Q: What does r2SCAN with HSE06 band edges give for F_O in orthorhombic RhLaO3 (8d site (0.2, 0.55, 0.7)) (remark: further charges may be stable)?
A: The charge-state transition level (+/0) referenced to the VBM is 1.58 eV and the charge-state transition level (+/0) under the CBM is 0.56 eV.

Q: What does HSE give for O_P in monoclinic CdSiAsP (Cc)?
A: The charge-state transition level (+/-) referenced to the VBM is 1.32 eV and the charge-state transition level (+/-) under the CBM is 0.50 eV.

Q: What does DD-RSH-CAM give for Te_Cd in tetragonal BeCd3Te4 (I-42m) (on the 2a site, fractional coordinates 0, 0, 0) (remark: further charges may be stable)?
A: The charge-state transition level (2+/+) referenced to the VBM is 0.13 eV, the charge-state transition level (2+/+) under the CBM is 2.28 eV, the charge-state transition level (+/0) referenced to the VBM is 0.53 eV, the charge-state transition level (+/0) under the CBM is 1.89 eV, the charge-state transition level (0/2-) referenced to the VBM is 1.61 eV and the charge-state transition level (0/2-) under the CBM is 0.81 eV.

Q: What does r2SCAN+rVV10 with HSE06 band edges give for V_Mg in tetragonal AlMg2AgTe4 (I-42m) (remark: further charges may be stable)?
A: The charge-state transition level (2+/+) referenced to the VBM is 0.06 eV, the charge-state transition level (2+/+) under the CBM is 2.62 eV, the charge-state transition level (-/2-) referenced to the VBM is 1.16 eV and the charge-state transition level (-/2-) under the CBM is 1.52 eV.

Task: estimate the r2SCAN with HSE06 band edges result for C_As in orthorhombic BeSiAsP (I2_12_12_1).
Answer: charge-state transition level (0/-) referenced to the VBM 0.07 eV and charge-state transition level (0/-) under the CBM 1.46 eV

Q: What does r2SCAN with HSE06 band edges give for Cl_O in monoclinic Bi14O36Se5 (C2) (crystallographic site 4c, frac. coords. [0.23, 0.22, 0.31]) (remark: further charges may be stable)?
A: The charge-state transition level (+/-) referenced to the VBM is 1.76 eV and the charge-state transition level (+/-) under the CBM is 2.10 eV.

Task: estimate the DD-RSH-CAM result for H_i in orthorhombic ScSbTe3 (Pnma).
Answer: charge-state transition level (+/-) referenced to the VBM 0.64 eV and charge-state transition level (+/-) under the CBM 0.53 eV

Q: What does PBE0 give for a La_Ca-V_Ca pair in cubic CaF2?
A: The charge-state transition level (0/-) referenced to the VBM is 1.87 eV.